With r²SCAN, we obtain for magnesium tetrahydroborate in F222, No. 22 a 2p-projected electron count per B site in the occupied bands of 2.9, a barycentre of the filled part of the B 2p band referenced to the valence band edge E_v of -1.00 eV, a 1s-projected electron count per H site in the occupied bands of 1.0 and a barycentre of the filled part of the H 1s band referenced to the valence band edge E_v of -2.16 eV.